TiPtCu2 (space group P4/mmm) was studied in BLYP (remark: without LO-TO splitting), where its highest zone-center phonon equals 201 cm⁻¹.
Within HSE06, NiPdGaF6 (space group C2/c) is found to have a sizes of the largest moments within atomic spheres (Ni) of 1.75 μB and a sizes of the largest moments within atomic spheres (Pd) of 0.83 μB.
Within r2SCAN+rVV10 with HSE06 band edges, the TiO2(001) (anatase type)/Au(111) interface is found to have an electron barrier of 0.56 eV. When Au on TiO2 (amorphous) is measured, the Schottky barrier for electrons is 0.75 eV (303 K, ideality factor 15.6, ALD film, nanostructured Au contacts, I-V).
K2Co(H2P2O7)2·2H2O (space group P-1) was studied in HSE06, where its sizes of the largest moments within atomic spheres (Co) equals 2.66 μB.